Computed values

| formula | space group | functional | remark | result |
|---|---|---|---|---|
| Cs2InAlH6 | Fm-3m, cubic | PBEsol | - | cell volume 641.9 Å³; number of formula units Z 4 |
| α-PbF2 | Pnma, orthorhombic | PBE0 | - | cell volume V (12 atoms) 198.6 Å³ |
| ordered Sn0.5Ge2.5C | Cmm2, orthorhombic | HSE03 | - | unit cell volume 289.5 Å³; number of atoms in the cell 16 |
| MgS | F-43m, cubic | LDA | - | unit cell volume (8 atoms) 174.9 Å³; volume per atom 21.86 Å³ |
| YFeO3 | P4mm, tetragonal | PBEsol | not the ground state | volume of the unit cell (Z = 1) 61.85 Å³ |
| Hf2Zr2Hg2C3 | P-3m1, trigonal | r2SCAN | - | volume of the unit cell 288.0 Å³; number of formula units Z 2 |
| BeAl2Ge2As4 | P21/c | r²SCAN+rVV10 | - | cell volume V (Z = 4) 769.3 Å³; volume per atom 21.37 Å³ |
| Ca2MgZn3Ge4 | P-4m2, tetragonal | r2SCAN | - | unit cell volume 198.1 Å³; number of formula units Z 1 |
| Cs2SiP2 | Ibam, orthorhombic | PET-OMat-S (machine-learned potential) | - | volume of the conventional unit cell (Z = 4) 689.0 Å³ |
| MnP-type CoP | - | PBEsol | - | unit cell volume 88.50 Å³; number of formula units Z 4 |
| Ga4N3P | P3m1, trigonal | PET-MAD-S 1.6 (machine-learned potential) | - | cell volume 106.1 Å³; number of atoms in the cell 8 |
| Lu2MgSnO6 | P4/mmm, tetragonal | PBEsol | - | unit-cell volume 117.8 Å³; number of atoms in the cell 10 |
| Ca2LaAgFe4O12 | R32, rhombohedral | r2SCAN | - | cell volume (hexagonal axes, 60 atoms) 649.8 Å³ |
| NbAu | Cmme, orthorhombic | LDA | - | volume of the conventional unit cell 134.9 Å³; number of formula units Z 4 |
| NbMn3Te4 | P-43m, cubic | PET-OMat-S (machine-learned potential) | - | volume of the conventional unit cell (Z = 1) 234.6 Å³ |
| Nb2W2Mo | Cm | r2SCAN | - | volume of the unit cell 165.6 Å³; number of atoms in the cell 10; volume per atom 16.56 Å³ |
| AgGaO2 | P3m1, trigonal | LDA | - | volume of the unit cell 50.55 Å³; number of formula units Z 1 |
| Li2SrAs2 | I4/mmm | HSEsol | - | volume of the conventional unit cell (10 atoms) 198.8 Å³; volume per atom 19.88 Å³ |
| SrCo3Ni2As3 | Cmcm | PBE | - | unit-cell volume 538.6 Å³; number of formula units Z 4 |
| Ag3Ga(PO4)2 | C2/m, monoclinic | r2SCAN | - | cell volume V (28 atoms) 330.4 Å³ |
| B5P3Sb2 | R3m, rhombohedral | WC | - | unit cell volume (hexagonal axes) 429.3 Å³; number of formula units Z 3; volume per atom 14.31 Å³ |
| SrLiCu2 | R-3m, rhombohedral | MACE-MPA-0 (machine-learned potential) | - | volume of the unit cell (hexagonal axes, Z = 3) 263.9 Å³ |
| NiZrP2 | P4/nmm, tetragonal | PBE | - | unit cell volume 116.8 Å³; number of formula units Z 2 |
| SrW2O7 | P21/c, monoclinic | r2SCAN | - | unit cell volume 709.2 Å³; number of formula units Z 4; volume per atom 17.73 Å³ |